Computed values

crystal	symmetry	functional	result
Ge4PdPt3Sr2	P-4m2, No. 115	r2SCAN meta-GGA	ΔE_hull 0.0 meV atom⁻¹; cohesive energy (E_coh) 4.86 eV/atom; electronic DOS g(EF) 0.43 per eV per atom; γ_band 10.2 mJ/(mol K²); theoretical density 9.77 g/cm^3; formation enthalpy with spin-orbit coupling -0.821 eV/atom
Dy2HfS5	Pnma, No. 62	r2SCAN meta-GGA	heat capacity at constant volume (50 K) 48.0 J/(mol K); heat capacity at constant volume (100 K) 108.8 J/(mol K); heat capacity at constant volume (200 K) 164.8 J/(mol K); heat capacity at constant volume (298 K) 182.4 J/(mol K); heat capacity at constant volume (600 K) 195.2 J/(mol K); heat capacity at constant volume (1000 K) 197.6 J/(mol K)